First-principles data

tetragonal CaCoNiGe₂ in I4̄m2, (001) biaxial strain, ε = -3% by PBEsol -> lattice constant a 3.845 Å, lattice constant c 10.46 Å, density 6.511 g/cm³, mean distance to the nearest neighbour 2.457 Å, shortest distance from Ca to its first shell of neighbours 3.024 Å, longest distance from Ca to its first shell of neighbours 3.244 Å
CdSiP2 in I-42d, P on Cd's site by r2SCAN with HSE06 band edges -> transition level above valence band (+3/+2) 0.10 eV, transition level below conduction band (+3/+2) 1.91 eV, transition level above valence band (+2/+1) 0.43 eV, transition level below conduction band (+2/+1) 1.58 eV, transition level above valence band (+1/0) 1.02 eV, transition level below conduction band (+1/0) 1.00 eV
RaAu2F12 in P-4m2 by HSE06 -> theoretical least direct gap 4.03 eV, theoretical band gap with spin-orbit coupling 3.95 eV, theoretical least direct gap with spin-orbit coupling 3.95 eV
Tb2SiCl2 in P-3m1, Zr on Tb's site by r2SCAN+rVV10 with HSE06 band edges (remark: 4f levels left out) -> transition level above valence band (+1/0) 0.18 eV, transition level below conduction band (+1/0) 0.01 eV
orthorhombic Mg₃Nb₂O₈ in Cmce by r2SCAN with HSE06 band edges (remark: only lower bounds) -> p type limit above valence band 1.63 eV, n type limit below conduction band 0.83 eV
Zn2SnSiAs4 in I-4 by r2SCAN -> largest longitudinal e 0.09 C/m², largest longitudinal d 0.9 pC/N, largest shear d 2.3 pC/N, size of hydrostatic d 0.0 pC/N, largest longitudinal g 6.8 mV m/N, largest thickness coupling k2 0.0 %
monoclinic Ag₂PdPt₃S₈ in P2/m by r2SCAN -> bulk modulus 88 GPa
rhombohedral Mn₂FeCr₃O₈ in R3̄m by r2SCAN+U -> electron density of states mass 16 m_e, effective density of conduction states at 300 K 1.6e+21 per cm³, distance to the next conduction band of its spin 0.00 eV, hole mass 5.0 m_e, hole density of states mass 5.2 m_e, effective density of valence states at 300 K 3e+20 per cm³
hexagonal Sc₂Ni₃Zn in P6₃/mmc by r2SCAN -> states at the Fermi level per eV per atom of its element (Sc 3d) 0.62, states at the Fermi level per eV per atom of its element (Ni 3d) 0.43, states at the Fermi level per eV per atom of its element (Zn 3d) 0.015
trigonal MgCd₅S₃Te₃ in P3m1, lattice parameters set to MgHg₅S₃Te₃ values by PBEsol -> bulk modulus 44 GPa
aluminum calcium boron oxynitride glass (Ca/(Al+Ca+B) = 0.34, B/(Al+Ca+B) = 0.16, N/(N+O) = 0.38) by r2SCAN+rVV10 (remark: a learned potential made the glass) -> mean Born charge (Al) 2.52 e, mean Born charge (B) 1.59 e, mean Born charge (Ca) 2.35 e, mean Born charge (N) -2.22 e, mean Born charge (O) -2.00 e
tetragonal Ir₂HfGa in I4/mmm by r2SCAN -> states at the Fermi level 0.20 per eV per atom